Simulation summary

SrFeAuP [P4/nmm, #129] | r2SCAN | average spin moment ms per Fe site including the moments it induces 2.59 μ_B
Ca₂GeO₄ [Imma, #74] | Boltzmann equation in r2SCAN | wave-like tunneling fraction of the lattice thermal conductivity at 300 K calculated with r2SCAN 8.35 % | anisotropy factor κ_lat(max)/κ_lat(min) at T = 300 K from the BTE with the r2SCAN meta-GGA 1.36 | lattice thermal conductivity along the least conductive direction at 300 K (BTE, r2SCAN) 6.70 W m⁻¹ K⁻¹ | r2SCAN average phonon linewidth-to-frequency ratio at 300 K 1.5 % | average lattice thermal conductivity at 300 K from the Boltzmann transport equation with r2SCAN 7.53 W m⁻¹ K⁻¹ [observed: Ca2GeO4 (cunyite, Pnma): thermal conductivity = 0.03 W/(cm K) (298 K, Cr4+-doped laser crystal)]
CaPb₂Hf₃O₉ [Cmmm, #65], P = 4.5 GPa | r2SCAN (remark: doubtful) | hole eff. mass (directional harmonic avg.) 1.642 m₀
Bi3NF6 [Pbcm] | r2SCAN | electron effective mass m* 0.79 m₀
MnFe₂Ni [I4/mmm, #139] | PBEsol (remark: doubtful; without LO-TO splitting) | highest Γ-point phonon frequency 279 1/cm
NiCu₃Al₄ [Cmmm, #65] | r2SCAN | E_f -0.34 eV atom⁻¹
Sr₃Mg₂CdZn₃Sb₆ [P31m, #157] | r2SCAN | shear modulus 25 GPa | elastic modulus (E) 64 GPa
Bi₂CrAlO₆ [R3, #146] | HSE06 | E_f -1.89 eV atom⁻¹
Dy₂Au₂In(2 0 1) surface [P4/mbm, #127], terminated by Au over Dy | r2SCAN | change in distance of the outermost Au atoms from the slab midplane on relaxation -0.21 angstrom
RhPd [I41/amd], +1% uniaxial strain along [001] | PBEsol+DMFT | calculated electronic band gap 0.00 eV
Ba₉Ge₄O [I4/m, #87] | r2SCAN | germanium electric field gradient (Vzz) -2.82 ×10²¹ V/m² | quadrupole asymmetry parameter for germanium 0.58 | abs(CQ) for Ge 13.4 MHz | frequency of the uppermost Ge NQR line 2.17 MHz | oxygen electric field gradient (Vzz) 0.036 ×10²¹ V/m² | quadrupole asymmetry parameter for oxygen 0.00
antiperovskite Ho₃AlC, conduction electrons | r2SCAN + spin-orbit coupling (remark: The undoped crystal's own electrons and holes change the coefficient by 10 μV/K or more up to 10²⁰ per cm³ at 300 K, up to 10²⁰ at 600 K and up to 10²¹ at 900 K, and the second set's often at heavier doping and lower temperature too. Those values hang on the overlap, and on giving electrons and holes the same relaxation time. r2SCAN can close a real gap. In the DFT code and without spin-orbit coupling, HSE06 gives these bands no gap) | thermopower S with 1e+18 carriers/cm³ at 300 K -32 uV/K | thermopower S with 1e+19 carriers/cm³ at 300 K -34 uV/K | thermopower S with 1e+20 carriers/cm³ at 300 K -49 uV/K | thermopower S with 1e+21 carriers/cm³ at 300 K -36 uV/K
NiGeO₃ [R-3, #148] | GW (G0W0@r2SCAN) | calculated smallest valence-to-conduction band separation at the same k-point 4.27 eV | calculated band gap including spin-orbit coupling 4.26 eV | QP weight at the VBM 0.70 | Z factor at the conduction band edge 0.82
C14H12Cl2N2O [P-1] | r2SCAN+rVV10 | B0 13 GPa
Ba₇Rh(BO₃)₆ [R-3, #148] | r2SCAN | single-crystal elastic constant C11 99.8 GPa | single-crystal elastic constant C12 40.9 GPa | single-crystal elastic constant C13 59.7 GPa | single-crystal elastic constant C33 141 GPa | single-crystal elastic constant C44 31.3 GPa | single-crystal elastic constant C14 -0.9 GPa
m-ZrO₂, Sr on the Zr site | PBE0 | metastable E(−1/−2) - E_VBM 1.43 eV